| crystal | space group | theory | remark | Pockels coefficient (r61) [pm/V] | Pockels coefficient (r22) [pm/V] | Pockels coefficient (r11) [pm/V] | Pockels coefficient (r42) [pm/V] | Pockels coefficient (r23) [pm/V] | Pockels coefficient (r21) [pm/V] |
|---|---|---|---|---|---|---|---|---|---|
| RhSi$_3$P$_2$ | #1 | DFT-r2SCAN | signs depend on the cell's orientation | 0.49 | -0.37 | -0.33 | -0.28 | -0.25 | 0.20 |